Computed values

Within PET-OMat-S (machine-learned potential), Ge1 Ir1 Ni2 Si2 in Pm is found to have a conventional cell volume of 156.5 Å³, a number of formula units Z of 2 and a volume per atom of 13.04 Å³.
Within PET-OMat-S (machine-learned potential), Cu2 Pd1 Sn2 in P-6m2 is found to have a conventional cell volume (Z = 1) of 92.80 Å³ and a volume per atom of 18.56 Å³.
Mg1 N1 Y3 in Cmmm was studied in r2SCAN, where its conventional cell volume equals 470.2 Å³ and its number of atoms in the cell equals 20.
Al31 Fe1 O48 in R3 was studied in r2SCAN, where its conventional cell volume (hexagonal axes, 240 atoms) equals 2052 Å³.
α-gallium orthophosphate was studied in r2SCAN, where its conventional cell volume (18 atoms) equals 230.9 Å³ and its volume per atom equals 12.83 Å³.
C2 Ge1 Sc4 in R3m was studied in rev-vdW-DF2, where its conventional cell volume (hexagonal axes) equals 388.9 Å³ and its number of atoms in the cell equals 21.
Within PET-OMAD-S (machine-learned potential), Nb6TeS in Pm-3 is found to have a conventional cell volume (8 atoms) of 135.6 Å³.
chalcopyrite magnesium germanium phosphide was studied in r2SCANh, where its conventional cell volume (16 atoms) equals 350.9 Å³ and its volume per atom equals 21.93 Å³.
Within PBEsol, Ag2CuNTe4 in P-42c is found to have a conventional cell volume (16 atoms) of 392.4 Å³ and a volume per atom of 24.52 Å³.
Within r2SCAN, Pt1 Ti1 V3 Zr1 in R3m is found to have a conventional cell volume (hexagonal axes, 18 atoms) of 284.4 Å³ and a volume per atom of 15.80 Å³.
N1 Ta2 Zr1 in P4/nmm was studied in r2SCAN, where its conventional cell volume (Z = 2) equals 123.1 Å³.
Within PBE, I3 K1 Sr1 in P4/mbm is found to have a conventional cell volume of 498.4 Å³ and a number of formula units Z of 2.
Br1 Cl1 Zr1 in P4/nmm was studied in PBE, where its conventional cell volume (6 atoms) equals 138.9 Å³.
Mg1 O3 Zn2 in Imm2 was studied in AM05, where its conventional cell volume (12 atoms) equals 142.8 Å³.
Within PBE, BaCaLuAsO6 in F-43m is found to have a conventional cell volume of 526.2 Å³ and a number of formula units Z of 4.
Cu2 Ti1 W1 in P4/mmm was studied in PBEsol, where its conventional cell volume equals 54.42 Å³ and its number of formula units Z equals 1.